Q: What does DFT (PBE) give for SrNdNiO4 in I4mm?
A: The unit-cell volume (14 atoms) is 179.9 Å³.

Q: What does DFT (r2SCAN) give for NbWTi2C4 in C2/m?
A: The cell volume (16 atoms) is 167.6 Å³.

Task: estimate the DFT (r2SCAN) result for Ti6Tl2O in I4/mmm.
Answer: unit cell volume 294.1 Å³, number of atoms in the cell 18 and volume per atom 16.34 Å³

Task: estimate the HSEsol+SOC result for In5Al3As8 in No. 160.
Answer: cell volume V (hexagonal axes) 1231 Å³ and number of atoms in the cell 48

Q: What does DFT (PBE) give for CsYV2O6 in No. 123?
A: The volume of the conventional unit cell (Z = 1) is 119.5 Å³.

Task: estimate the DFT (r2SCAN) result for Sn3SiO8 in No. 65.
Answer: unit cell volume (24 atoms) 262.8 Å³ and volume per atom 10.95 Å³

Task: estimate the hybrid DFT (HSE06) result for NaYMnWO6 in No. 7.
Answer: volume of the conventional unit cell 236.0 Å³, number of formula units Z 2 and volume per atom 11.80 Å³

Q: What does r2SCAN+U+rVV10 give for CsCoO2 in No. 14?
A: The cell volume V (16 atoms) is 300.8 Å³.